DFT results

According to r2SCAN meta-GGA, a neutral Sc vacancy (site 1 of 2) in Sc2In3GaN6 in Pm (24-atom cell) has an average outward displacement of the defect's nearest neighbors of 0.120 Å and a largest displacement of a host atom of 0.182 Å. At the r2SCAN meta-GGA level, a neutral carbon monovacancy (V_C) (site 1 of 8) in TiSi7C8 in Cm (supercell of 32 atoms) shows an average outward displacement of the defect's nearest neighbors of 0.061 Å and a largest displacement of a host atom of 0.120 Å. According to DFT (PBEsol), a neutral In-on-Ga antisite (site 1 of 4) in MgIn2Ga9 in P4/mmm (24-atom cell) has an average outward displacement of the defect's nearest neighbors of 0.050 Å and a largest displacement of a host atom of 0.134 Å. At the r2SCAN meta-GGA level, a neutral S vacancy (next to 3 Cd and 1 Zn) in CdZn3S3Se in P3m1 (32-atom cell) shows an average outward displacement of the defect's nearest neighbors of -0.239 Å and a largest displacement of a host atom of 0.492 Å. According to r2SCAN meta-GGA, a neutral oxygen monovacancy (V_O) in quadruple perovskite Mn4Cu3CaO12 in Im-3 (supercell of 40 atoms) has an average outward displacement of the defect's nearest neighbors of 0.036 Å and a largest displacement of a host atom of 0.159 Å. According to r2SCAN meta-GGA, a neutral carbon monovacancy (V_C) (next to 1 Si and 3 Ti) in TiSi2NbC4 in P3m1 (supercell of 32 atoms) has an average outward displacement of the defect's nearest neighbors of 0.115 Å and a largest displacement of a host atom of 0.544 Å. According to r2SCAN meta-GGA, a neutral Zr-on-Ba antisite in Ba2YZrO6 in C2/m (30-atom cell) (remark: doubtful: the result may have an error that comes from the set-up or the analysis) has an average outward displacement of the defect's nearest neighbors of -0.634 Å. At the r2SCAN meta-GGA level, a neutral carbon monovacancy (V_C) in Y4CNO2 in I4/mmm (supercell of 32 atoms) shows an average outward displacement of the defect's nearest neighbors of 0.077 Å and a largest displacement of a host atom of 0.111 Å. At the r2SCAN meta-GGA level, a neutral manganese monovacancy (V_Mn) in titanium manganese silicide (Ti2Mn3Si) in P63/mmc (supercell of 36 atoms) shows an average outward displacement of the defect's nearest neighbors of -0.009 Å and a largest displacement of a host atom of 0.096 Å. At the r2SCAN meta-GGA level, a neutral lanthanum monovacancy (V_La) in intermetallic La2Ir3PtSn4 in P-4m2 (supercell of 30 atoms) shows an average outward displacement of the defect's nearest neighbors of -0.009 Å and a largest displacement of a host atom of 0.119 Å. At the r2SCAN meta-GGA level, a neutral palladium monovacancy (V_Pd) (next to 3 Mg, 6 Pd, 4 Sc and 1 Sn) in intermetallic MgSc2Pd4Sn in R-3m (supercell of 32 atoms) shows an average outward displacement of the defect's nearest neighbors of -0.003 Å and a largest displacement of a host atom of 0.072 Å. At the r2SCAN meta-GGA level, a neutral O vacancy in YAuO2 in P63/mmc (32-atom cell) shows an average outward displacement of the defect's nearest neighbors of -0.179 Å and a largest displacement of a host atom of 0.779 Å.